Calculated properties

At the PBE+D3(BJ) level, Na$_4$Au$_2$CS (#38) shows a unit cell volume of 302.3 Å³ and a number of atoms in the cell of 16.

At the PET-MAD-S 1.6 (machine-learned potential) level, LuZrZnCd (#139) shows a unit cell volume of 340.3 Å³, a number of formula units Z of 4 and a volume per atom of 21.27 Å³.